compound & method & remark & static dielectric constant ε0 \\
\hline
amorphous Ta₂O₅-doped HfO₂ (17.6 mol% Ta₂O₅) & DFT-r2SCAN & a learned potential made the glass & 18.264 \\
amorphous In65Zn35 oxide & DFT-r2SCAN & a learned potential made the glass & 15.746 \\
amorphous Al₂O₃/B₂O₃-doped SiO₂ (7.2 mol% Al₂O₃ and 3.3 mol% B₂O₃) & DFT-r2SCAN & a learned potential made the glass & 4.01 \\
amorphous Si69Zr18Al13 oxynitride with 58% N & DFT-r2SCAN & a learned potential made the glass & 9.976 \\
amorphous Hf65Mg18Al17 oxide & DFT-r2SCAN & a learned potential made the glass & 16.8 \\
amorphous Al₂O₃/La₂O₃-doped ZrO₂ (6.6 mol% Al₂O₃ and 3.3 mol% La₂O₃) & DFT-r2SCAN & a learned potential made the glass & 22.204 \\
a-Zr₀.₈Hf₀.₂O₂ & DFT-r2SCAN & a learned potential made the glass & 22.768 \\
a-As₄₅Te₂₉Se₂₆ & DFT-r2SCAN & a learned potential made the glass & 16.972 \\
a-Hf₀.₅₅Si₀.₃₅Al₀.₁O₁.₀₂N₀.₆₂ & DFT-r2SCAN & a learned potential made the glass & 15.548 \\
a-Si₀.₆Al₀.₄O₁.₀₄N₀.₅₁ & DFT-r2SCAN & a learned potential made the glass & 7.039 \\
a-Se₆₇Te₁₂Sb₁₁Ge₁₀ & DFT-r2SCAN & a learned potential made the glass & 14.0 \\
a-SiO₂-Al₂O₃-B₂O₃ (19.2 mol% Al₂O₃ and 9 mol% B₂O₃, balance SiO₂) & DFT-r2SCAN & a learned potential made the glass & 4.803 \\